Crystal; Symmetry; Case; Theory; Remark; Result
BaZn2Si; R-3m; -; PBEsol; -; "density of states N(E) averaged over approximately E_F ± 0.2 eV 0.597 states/eV per atom; ⟨v_F⟩ 5.067 10⁵ m/s; modulus of rigidity (Hill average) 21.33 GPa; Young's modulus (Voigt–Reuss–Hill average) 55.79 GPa; elastic stiffness constant C11 90.52 GPa; elastic stiffness constant C12 40.85 GPa"
CaAgGe2; -; (010) film, about 8 Å thick (on the ordered crystal's own axes); r2SCAN; -; density of states N(E) averaged over approximately E_F ± 0.2 eV 0.424 states/eV per atom
Pd3In; Pm-3m; (311) face, slab thickness = 3.6 Å; PBEsol; -; density of states N(E) averaged over approximately E_F ± 0.2 eV 0.953 states/eV per atom
Zr2MoGe2; P4/mbm; biaxially strained by +3% in the (100) plane; WC; doubtful: the k-mesh, or the interpolation on it, may be too coarse; density of states N(E) averaged over approximately E_F ± 0.2 eV 0.348 states/eV per atom
Ta3NbN4; Pmm2; -; r2SCAN; -; density of states N(E) averaged over approximately E_F ± 0.2 eV 0.032 states/eV per atom
MoPt2; Immm; biaxially strained by +1.6% in the (100) plane; vdW-DF-cx; -; "density of states N(E) averaged over approximately E_F ± 0.2 eV 0.644 states/eV per atom; ⟨v_F⟩ 5.091 10⁵ m/s; ΔE vs. the undeformed cell 14.13 meV/atom; mean in-plane stress σ_∥ (positive = tensile) 8.914 GPa"
Hg4S2SeTe; Cm; -; r2SCAN; -; density of states N(E) averaged over approximately E_F ± 0.2 eV 0.054 states/eV per atom
RuGe2; C2/m; -; r2SCAN; -; density of states N(E) averaged over approximately E_F ± 0.2 eV 0.184 states/eV per atom
RuPt8; I4/mmm; (110) face, slab thickness = 5.9 Å; HSE06; -; density of states N(E) averaged over approximately E_F ± 0.2 eV 0.975 states/eV per atom
TaPt; Pmma; +2% [001] uniaxial strain; r2SCAN; -; "density of states N(E) averaged over approximately E_F ± 0.2 eV 0.802 states/eV per atom; ⟨v_F⟩ 3.932 10⁵ m/s; ΔE vs. the undeformed cell 6.720 meV/atom; applied uniaxial stress (σ > 0 for tension) 6.434 GPa"
Pb2HgSnTeSe3; Pm; at 6 GPa; HSE06; -; density of states N(E) averaged over approximately E_F ± 0.2 eV 0.104 states/eV per atom
Hg3S2Se; Immm; with the lattice vectors of Cd3S2Se; r2SCAN; -; density of states N(E) averaged over approximately E_F ± 0.2 eV 0.420 states/eV per atom